Calculations on the V-Mn-Al compound V₃Mn₄Al (Pmmm, no. 47) with DFT (r2SCAN) yield a net moment m per formula unit of 4.10 Bohr magnetons.
With DFT (r2SCAN), we obtain for SnTaS2 (P63/mmc) a net moment of 0.00 μB/formula unit.
Calculations on Pb₃Tc₄O₁₂ (lead technetium oxide) (P4/mmm, no. 123) with DFT (r2SCAN) yield a total magnetic moment of 0.00 μB per formula unit.
With DFT (r2SCAN), we obtain for BaTeO3 (P41) a net moment of 0.00 μB/formula unit.